- amorphous Ta60Zr32Si8 oxide: r2SCAN+rVV10 (remark: a learned potential made the glass) mean Born charge of O -2.45 e, mean Born charge of Si 3.80 e, mean Born charge of Ta 6.01 e, mean Born charge of Zr 5.34 e
- Hf3 Si2 [P4/mbm, tetragonal], -3% (110) biaxial strain, out-of-plane dimension fixed: MACE-MPA-0 (machine-learned potential) lowest zone-center optical phonon frequency (negative if imaginary) 94.45 cm⁻¹
- Mg3 O6 Te1 [R3, rhombohedral]: r2SCAN+U, scaled to measurement r²SCAN+U emission energy E_em of Mn²⁺ 1.82 eV
- Ag3 Ca1 Te3 [R-3, rhombohedral]: r2SCAN+rVV10 real part of the dielectric function at 633 nm 4.1, Im(ε) at 633 nm 0.30
- C18H22MgO14 [P-1, triclinic]: r2SCAN+rVV10 Mg-site V_zz -0.78 ×10²¹ V/m², (V_xx − V_yy)/V_zz at the Mg site 0.65, magnitude of the Mg quadrupole coupling constant 3.76 MHz, highest NQR transition frequency for Mg 1.05 MHz
- a-Al2HfO5, interstitial Co atom, averaged over sites: r2SCAN meta-GGA (remark: the same calculation in HSE06 failed its lab check; a learned potential made the glass) (4+/3+) defect level above the top of the valence band -0.56 eV, (3+/2+) defect level above the top of the valence band 0.62 eV, (2+/+) defect level above the top of the valence band 2.36 eV, (+/0) defect level above the top of the valence band 3.51 eV
- Ge1 Hf3 Si2 Ti3 [P-62m, hexagonal]: r2SCAN meta-GGA rigidity modulus 95.1 GPa, tensile modulus 235 GPa, Poisson ratio (ν) 0.24, theoretical density 8.62 g/cm³, K 149 GPa, universal elastic anisotropy index 0.36
- Ag1 P1 Sr1 [P63/mmc, hexagonal], Ag-site vacancy, under the most favorable growth conditions for the defect: r2SCAN with HSE06 band edges formation energy (charge 0, Fermi level at VBM) 0.18 eV, formation energy (charge -1, Fermi level at VBM) 0.19 eV
- Hf1 Mg1 N2 [Pnma, orthorhombic], temp. 300 K: r2SCAN meta-GGA cubic anharmonic force as a percentage of the harmonic force at classical thermal displacements 13, percentage share of four-phonon interactions in the scattering of heat-conducting phonons 3, percent of lattice heat conduction due to interband phonon tunneling 1
- Ag1 Cs1 F4 Rb1 [Cmcm, orthorhombic]: HSE06 hybrid DFT theoretical minimum vertical gap between the valence and conduction bands 0.24 eV
- Ba2 S4 Ti1 [P21/m, monoclinic], Cr-for-Ti substitution, under the most favorable growth conditions for the defect: r2SCAN+rVV10 with HSE06 band edges formation energy (charge +2, Fermi level at VBM) -0.83 eV, formation energy (charge +1, Fermi level at VBM) -0.52 eV, formation energy (charge 0, Fermi level at VBM) 0.33 eV, formation energy (charge -1, Fermi level at VBM) 2.65 eV, formation energy (charge -2, Fermi level at VBM) 5.77 eV
- a-Hf17.2Nb12.5Zr1.6O68.8: r2SCAN with HSE06's shift (remark: a learned potential made the glass) theoretical Tauc gap energy E_T 4.289 eV, n(633 nm) 2.189
- Ga1 Na1 O6 Se2 [Pnma, orthorhombic]: HSE06 hybrid DFT theoretical bandgap energy 5.05 eV
- C54 TiSi2 [Fddd], (101) surface: r2SCAN meta-GGA surface formation energy 2.01 J/m^2
- As2 Na8 Se1 [C2/m, monoclinic]: r2SCAN+rVV10 average phonon frequency of the Na atoms 149 cm⁻¹, average phonon frequency of the As atoms 112 cm⁻¹, average phonon frequency of the Se atoms 99 cm⁻¹
- Mg1 Ni4 Y1 [F-43m, cubic]: r2SCAN meta-GGA partial DOS of Y 4d states at E_F per eV and Y atom 0.23, partial DOS of Ni 3d states at E_F per eV and Ni atom 0.72
- Ca1 Mn2 O14 P4 [P1, triclinic]: r2SCAN+U effective mass of electrons 2.00 mₑ
- Ag1 Ga1 Mg1 Se3 [Cc, monoclinic], (010) facet: r2SCAN+rVV10 surface ionization energy 5.83 eV
- Cl3 I3 Se1 Tl8 [R-3m, rhombohedral]: r2SCAN+rVV10 E above hull 69 meV/atom, E_coh 2.79 eV/atom, theoretical density 6.35 g/cm³, heat of formation with spin-orbit effects included -0.716 eV/atom
- Hf1 Pd9 Zr2 [P4/mmm, tetragonal]: r2SCAN meta-GGA partial DOS of Hf 5d states at E_F per eV and Hf atom 0.32, partial DOS of Zr 4d states at E_F per eV and Zr atom 0.67, partial DOS of Pd 4d states at E_F per eV and Pd atom 0.052
- zinc-blende GaP [F-43m], Zn on Ga's site next to a vacancy of Ga: HSE06 hybrid DFT (remark: Zn_Ga–v_Ga can rearrange into a lower defect; v_Ga can rearrange into a lower defect) binding energy of the complex (positive means attraction) for E_F at the CBM -1.01 eV
- Co1 Cr1 In1 S3 [P21/m, monoclinic]: r2SCAN meta-GGA Co root mean square displacement (1D RMSD) at 0 K 0.046 Å, In root mean square displacement (1D RMSD) at 0 K 0.062 Å, Cr root mean square displacement (1D RMSD) at 0 K 0.043 Å, S root mean square displacement (1D RMSD) at 0 K 0.051 Å
- Ge/Al0.3125Ga0.6875As, coherently strained to (110)-oriented Ge: HSE06+SOC VBO (Ge − Al0.3125Ga0.6875As) 0.790 eV, theoretical energy gap of Ge 0.716 eV, theoretical energy gap of Al0.3125Ga0.6875As 1.719 eV
- pyrochlore Ca2Ru2O7: r2SCAN meta-GGA mean α_L (100 K) 3.0 ppm/K, mean α_L (200 K) 5.7 ppm/K, mean α_L (300 K) 7.2 ppm/K, mean α_L (400 K) 8.0 ppm/K, mean α_L (500 K) 8.5 ppm/K, mean α_L (700 K) 8.9 ppm/K
- cubic Mo(100) on a tetragonal YPO4(110) substrate: r2SCAN+rVV10 with HSE06 band edges (remark: this method failed a lab check: a barrier's change between two metals on one substrate) Schottky barrier height for electrons 2.65 eV, Schottky barrier height for holes 5.22 eV
- Ag2 Ga2 Sr1 [I4/mmm, tetragonal]: r2SCAN meta-GGA reflectivity (450 nm) 67 %, reflectivity (550 nm) 62 %, reflectivity (633 nm) 68 %, reflectivity (650 nm) 69 %
- Ba5Ge4 [C2/m]: r2SCAN meta-GGA ΔE_f -0.66 eV/atom
- Fe5 Si1 [Cmmm, orthorhombic]: r2SCAN meta-GGA σ_abs/V for a small spherical nanoparticle in water at λ = 400–700 nm 16 μm²/μm³, σ_abs/V for a small spherical nanoparticle in water at λ = 700–1350 nm 4.9 μm²/μm³
- Cu1 Ni1 Zn2 [P4/mmm, tetragonal]: r2SCAN meta-GGA partial DOS of Ni 3d states at E_F per eV and Ni atom 0.69, partial DOS of Cu 3d states at E_F per eV and Cu atom 0.11, partial DOS of Zn 3d states at E_F per eV and Zn atom 0.010
- C2/m Al2O3(100) on Pm-3m SrTiO3(110), fit 2: r2SCAN+rVV10 ideal work of separation 0.936 J/m^2, minimum interfacial distance 1.88 Å, interfacial dipole energy 1.17 eV
- ordered Mg0.25Cd0.75O [Cmmm, orthorhombic]: r2SCAN meta-GGA conduction-band Fröhlich electron–phonon coupling constant 0.997, polaron binding energy for electrons 60 meV, electron polaron effective mass 0.23 mₑ, average ħω_LO 59 meV
- Al1 Cu1 S4 Zr1 [P4122, tetragonal]: r2SCAN meta-GGA cell volume per atom 19.0 Å³/atom